Compound; Space group; Theory; Remark; Result; experiment
ordered Cs0.5Li0.5NpSe2; No. 63; r2SCAN+rVV10; -; "formation energy relative to the convex hull 0.0 meV/atom; cohesive energy 4.64 eV per atom; mass density 6.59 g/cm3; formation energy E_f calculated with spin–orbit coupling (SOC) -1.662 eV per atom"; -
CsScCl2F2; P4/mmm; r2SCAN+rVV10; -; "formation energy relative to the convex hull 18 meV/atom; cohesive energy 4.84 eV per atom; mass density 3.30 g/cm3"; -
RbHgInCl4; No. 11; r2SCAN+rVV10; -; "formation energy relative to the convex hull 122 meV/atom; cohesive energy 2.77 eV per atom; mass density 4.08 g/cm3; formation energy E_f calculated with spin–orbit coupling (SOC) -1.401 eV per atom"; -
SrHoInBr6; No. 163; r2SCAN+rVV10; 4f levels left out; "formation energy relative to the convex hull 39 meV/atom; mass density 4.27 g/cm3"; -
C6H8KNO4; No. 15; r2SCAN+rVV10; -; "formation energy relative to the convex hull 360 meV/atom; cohesive energy 4.52 eV per atom; mass density 1.65 g/cm3"; -
BiCl; C2/m; r2SCAN+rVV10; -; "formation energy relative to the convex hull 40 meV/atom; cohesive energy 2.71 eV per atom; mass density 6.51 g/cm3; formation energy E_f calculated with spin–orbit coupling (SOC) -0.743 eV per atom"; BiCl (phase not stated): formation enthalpy = -31.2 kcal/mol, or -0.676 eV/atom (single crystal, 298 K)
CsNaSeF6; P312; r2SCAN; -; "formation energy relative to the convex hull 75 meV/atom; cohesive energy 3.40 eV per atom; mass density 3.18 g/cm3"; -
CaFe5(O2)(PO4)5; P-1; r2SCAN+U; -; "formation energy relative to the convex hull 41 meV/atom; mass density 3.60 g/cm3"; -